DFT results

Calculations on Sr$_2$HfSnO$_6$ (space group Fm$\bar{3}$m, #225) with GGA-PBE yield a conventional cell volume of 560.7 Å³ and a number of formula units Z of 4.

Calculations on Ra$_2$Ba$_3$Pb$_2$Te$_4$ (space group R$\bar{3}$m, #166) with optB86b-vdW yield a conventional cell volume (hexagonal axes, 33 atoms) of 1400 Å³.

Calculations on V4Fe3AgO12 (space group R-3) with PBE+U yield a unit cell volume (hexagonal axes, Z = 3) of 629.4 Å³.

With GGA-PBEsol, we obtain for LaLuB$_6$C$_6$ (space group R3m, #160) a unit cell volume (hexagonal axes, Z = 3) of 403.2 Å³.

With r²SCAN, we obtain for NaLiSi3O7 (space group Cc) a unit cell volume (Z = 4) of 601.4 Å³ and a volume per atom of 12.53 Å³.

With r²SCAN, we obtain for zirconium monosilicide (ZrSi) (space group Cmmm, #65) a volume of the unit cell (Z = 2) of 73.14 Å³.

Calculations on K$_3$Mg$_2$Ti$_2$F$_{13}$ (space group Immm, #71) with r²SCAN+U yield a unit cell volume (80 atoms) of 1150 Å³.

With GGA-PBEsol, we obtain for LuSbS (space group I4/mmm, #139) a unit cell volume of 266.9 Å³ and a number of formula units Z of 4.

With PET-OMat-S (machine-learned potential), we obtain for lithium chromium oxide (LiCrO$_2$) (space group P2/c, #13) (remark: doubtful) a unit cell volume of 73.80 Å³ and a number of atoms in the cell of 8.

Calculations on Mg$_2$PdAl (space group P4/mmm, #123) with OFR2 yield a volume of the unit cell of 66.26 Å³, a number of atoms in the cell of 4 and a volume per atom of 16.56 Å³.

With PET-OMAD-S+D3(BJ) (machine-learned potential), we obtain for AgAuZnGeSe$_4$ (space group I$\bar{4}$, #82) a unit cell volume (Z = 2) of 372.9 Å³.

With r²SCAN, we obtain for KCaSb (space group P4/nmm, #129) a unit cell volume (Z = 2) of 235.4 Å³.

Calculations on Cu$_4$In (space group P$\bar{6}$m2, #187) with GGA-PBEsol yield a volume of the unit cell (Z = 2) of 137.4 Å³.

Calculations on Cs$_4$Ni$_2$Te$_5$S (space group P1, #1) with r²SCAN+rVV10 yield a unit cell volume of 433.3 Å³ and a number of formula units Z of 1.

Calculations on HfIrSb (space group P$\bar{4}$2m, #111) with r²SCAN yield a unit cell volume of 256.3 Å³, a number of atoms in the cell of 12 and a volume per atom of 21.36 Å³.

With r²SCAN, we obtain for SnSe$_3$ (space group P4/nmm, #129) a unit cell volume of 210.3 Å³ and a number of formula units Z of 2.

Calculations on Sc$_2$OS$_2$ (space group P4/nmm, #129) with r²SCAN+D3(BJ) yield a unit cell volume of 170.0 Å³ and a number of formula units Z of 2.

With r²SCAN, we obtain for ScGa$_3$Al$_2$N$_6$ (space group P$\bar{4}$m2, #115) a unit cell volume (Z = 1) of 138.8 Å³.

Calculations on Ba6Cu2AuBi3 (space group Immm) with r²SCAN yield a unit-cell volume (24 atoms) of 870.6 Å³.

Calculations on Rh$_2$CuAl (space group Pmm2, #25) with r²SCAN yield a unit cell volume of 52.92 Å³ and a number of atoms in the cell of 4.

Calculations on TaNbAsP (space group Pc, #7) with HISS yield a unit-cell volume of 130.1 Å³, a number of formula units Z of 2 and a volume per atom of 16.26 Å³.

Calculations on Ni$_3$Ga$_2$Zn (space group P$\bar{3}$m1, #164) with SCAN+rVV10 yield a conventional cell volume of 69.28 Å³ and a number of formula units Z of 1.

Calculations on BaHfSb$_2$O$_8$ (space group P$\bar{3}$m1, #164) with SCAN yield a volume of the unit cell (12 atoms) of 211.6 Å³.

With r²SCAN+U, we obtain for KFe$_2$(PO$_4$)$_2$ (space group P2$_1$/c, #14) a unit-cell volume of 656.8 Å³ and a number of atoms in the cell of 52.

With HSE, we obtain for CuCdAlS$_3$ (space group Cm, #8) a unit-cell volume of 249.0 Å³ and a number of formula units Z of 2.

Calculations on Cd$_3$In$_2$ (space group P$\bar{3}$m1, #164) with PET-OMAD-S (machine-learned potential) yield a unit-cell volume of 124.3 Å³ and a number of formula units Z of 1.

With LAK, we obtain for zinc tetraphosphide (ZnP$_4$) (space group P2$_1$/c, #14) a volume of the conventional unit cell of 192.3 Å³ and a number of formula units Z of 2.

Calculations on Ba2La2CoTe2O12 (space group R-3) with r²SCAN yield a unit-cell volume (hexagonal axes) of 783.8 Å³ and a number of formula units Z of 3.

Calculations on SrAgAs (space group P$\bar{6}$m2, #187) with HSE yield a conventional cell volume of 76.62 Å³ and a number of formula units Z of 1.

With r²SCAN+rVV10, we obtain for Hf$_2$SnN$_3$ (space group R$\bar{3}$m, #166) a unit cell volume (hexagonal axes) of 257.9 Å³ and a number of atoms in the cell of 18.

With rev-vdW-DF2, we obtain for copper gallium selenide (CuGaSe$_2$) (space group P3m1, #156) a unit cell volume (4 atoms) of 92.46 Å³.

Calculations on ZnGe$_2$(NH$_3$)$_2$(CH$_3$)$_2$SeS$_3$ (space group P1, #1) with HSE yield a volume of the conventional unit cell of 908.0 Å³ and a number of atoms in the cell of 46.